r²SCAN gives tetragonal NbCuAuZn in P4mm, no. 99 an unsigned quadrupole coupling constant (QCC) of Cu of 1.70 MHz, a highest Cu NQR frequency of 0.852 MHz, a Zn-site V<sub>zz</sub> of -0.87 ×10²¹ V/m², an EFG asymmetry parameter η at the Zn site of 0.00, an unsigned quadrupole coupling constant (QCC) of Zn of 2.57 MHz and a highest Zn NQR frequency of 0.770 MHz. HSE06 gives Rb4K3F8 in C2/m a largest unsigned sphere-projected magnetic moment among fluorine sites of 0.19 Bohr magnetons. r²SCAN gives the point defect Ba<sub>Cs</sub> in tetragonal CsK<sub>2</sub>CoO<sub>2</sub> in I4/mmm, no. 139 (sublattice concentration 1/5) (remark: doubtful: the moment doesn't fit the electron count, so bands are partly filled on this k-mesh) a net spin magnetisation per cell of 9.889 Bohr magnetons and a largest local magnetic moment (spin contribution) of 1.771 Bohr magnetons. HSE06 gives the point defect Mo<sub>Ta</sub> in C14 TaCo<sub>2</sub> in P6<sub>3</sub>/mmc, no. 194 (sublattice concentration 1/12) a D(E) averaged from about 0.4 eV below to about 0.4 eV above E<sub>F</sub> of 0.418 states/eV per atom, a spin polarisation in the vicinity of the Fermi level of 26.46 %, a net spin magnetisation per cell of 51.72 Bohr magnetons and a largest local magnetic moment (spin contribution) of 2.183 Bohr magnetons.